Calculated properties

Compound; Space group; Case; Method; Longest Br–neighbour distance in the first coordination sphere [Å]; Strain perpendicular to the (001) plane [%]
monoclinic Br1 Pd1 S1; C2/m, monoclinic; +1.5% equibiaxial strain in (001); r2SCAN+rVV10; 2.505; -1.264